First-principles data

Compound  Space group  Case  Functional  Remark  Result
BaCsPO4  P21/m, monoclinic  -  r2SCAN  -  shear elastic modulus 10 GPa; elastic modulus (E) 27 GPa
ordered Cd0.4Zn0.6Se  I-4m2, tetragonal  ε_biax = +2.4% in the (001) plane  r2SCAN  -  V/N 25 Å^3/atom
IrRuFe14  Cmmm, orthorhombic  -  r2SCAN  -  average partial charge on iron by Bader partitioning 0.13 e; average partial charge on ruthenium by Bader partitioning -0.60 e; average partial charge on iridium by Bader partitioning -1.18 e
OsHgO4  C2/c, monoclinic  -  r2SCAN+rVV10  -  per-atom electron population of the occupied Hg(5d) states 10; Hg 5d-band center vs. EF (occupied states) -6.54 eV; per-atom electron population of the occupied Os(5d) states 4.7; Os 5d-band center vs. EF (occupied states) -8.28 eV; per-atom electron population of the occupied O(2p) states 4.6; O 2p-band center vs. EF (occupied states) -5.51 eV
L12 AlFe3  -  -  r2SCAN  -  unscreened intraband plasma energy 3.80 eV; ħω of the lowest plasmon 7.73 eV; −ε′/ε″ (633 nm) 0.57; total solar absorptance of an opaque surface 36 %; visible light transmittance of a 10 nm film 21 %; interband ε2 averaged over 800–2500 nm 47
MnBaPF  P4/nmm, tetragonal  -  HISS  -  minimum optical phonon frequency ω_min at the Γ point (imaginary modes negative) 66.82 cm⁻¹
ordered In0.5Al0.5P  I-42d, tetragonal  -  r2SCAN+rVV10  -  V/N 23 Å^3/atom
Sr3ZnGe2O8  P-3m1  -  r2SCAN  has imaginary modes; without LO-TO splitting  top zone-centre optical mode 868 cm⁻¹
R-3c Ga2O3(01-12) on C2/c Ta2O5(100)  -  -  r2SCAN+rVV10  -  ideal work of separation (W_sep) 3.00 J m-2; shortest interfacial contact distance 1.90 Å; interfacial dipole -1.09 eV
ZnMnTeSe  R3m  -  r2SCAN+rVV10 and HSE06  -  strongest IR peak position 214 cm⁻¹; band strength A of the most intense IR absorption 237 km/mol; total intensity of the IR-active modes 608 km/mol; highest polar longitudinal optical phonon frequency 241 cm⁻¹
C6H14MgN8O14  P-1  -  r2SCAN+rVV10  -  electron density-of-states effective mass 4.7 m_0; CB effective density of states at 300 K 2.6e+20 cm⁻³; energy separation to the next conduction band 0.13 eV; hole effective mass 10 m_0; hole density-of-states effective mass 12 m_0; 300 K effective density of valence-band states NV 9.8e+20 cm⁻³
HfZrN2  P63/mmc  -  r2SCAN  may be too low, without LO-TO splitting  largest phonon frequency in the Brillouin zone 588 cm⁻¹
RuHgBr2F4  C2/m, monoclinic  -  HSE06  -  calculated lowest direct bandgap 2.38 eV
ReMo2SSe5  Cm, monoclinic  nanosheet, layer count 1  rVV10  -  cleaving energy 0.5 J m-2
R-3 Mo3Te4(10-11) on Pmc21 AlGaN2(010) [wurtzite (10-10)]  -  -  r2SCAN+rVV10  this method failed a lab check: work of separation  ideal work of separation (W_sep) 0.638 J m-2
NiFeV2  P4/mmm, tetragonal  -  r2SCAN+SOC  -  orbital magnetic moment of vanadium with spins along c -0.020 μ_B; orbital magnetic moment of nickel with spins along c 0.022 μ_B; V orbital magnetic moment (spin quantization axis along a) -0.018 μ_B; Ni orbital magnetic moment (spin quantization axis along a) 0.023 μ_B